Computed values

Crystal & Space group & Theory & Electron Fröhlich coupling constant & Electron polaron binding energy E$_{p}$ [meV] & e⁻ polaron eff. mass [m₀] & Fröhlich coupling constant α for holes & E$_{bind}$ of the hole polaron [meV] & Polaronic hole mass [m₀] \\
\hline
BiAsO$_{3}$ & P2$_{1}$/c & r2SCAN+rVV10 and r2SCAN & 2.02 & 93 & 0.86 & 3.29 & 154 & 3.2 \\